Computed values

Compound  Symmetry  System  Method  Remark  Result
m-zirconium(IV) oxide  -  Mg–Mg defect pair (Mg_Zr–Mg_Zr)  r²SCAN  -  lowest energy found at a separation of 4.56 Å relative to the nearest-neighbor pair (charge state -4) -0.14 eV
4H-SiC  P63mc  Ge on Si's site next to Si on C's site  r²SCAN  Ge_Si–Si_C(0) can rearrange into a lower defect  lowest energy found at a separation of 3.61 Å relative to the nearest-neighbor pair (charge state 0) 0.09 eV
wurtzite aluminium nitride  P63mc  C–Zn defect pair (C_N–Zn_Al)  r²SCAN  -  lowest energy found at a separation of 3.08 Å relative to the nearest-neighbor pair (charge state -2) -0.18 eV; lowest energy found at a separation of 3.64 Å relative to the nearest-neighbor pair (charge state -2) -0.27 eV; lowest energy found at a separation of 4.37 Å relative to the nearest-neighbor pair (charge state -2) -0.27 eV
indium gallium zinc oxide  P2/m  Al–Sn defect pair (Al_Ga–Sn_In), ordered arrangement of the alloy atoms  r²SCAN  -  lowest energy found at a separation of 4.9 Å relative to the nearest-neighbor pair (charge state +1) 0.01 eV; lowest energy found at a separation of 4.91 Å relative to the nearest-neighbor pair (charge state +1) 0.01 eV
cubic yttrium sesquioxide  -  Al–Hf defect pair (Al_Y–Hf_Y)  r²SCAN  -  lowest energy found at a separation of 5.31 Å relative to the nearest-neighbor pair (charge state +1) 0.19 eV; lowest energy found at a separation of 5.35 Å relative to the nearest-neighbor pair (charge state +1) 0.13 eV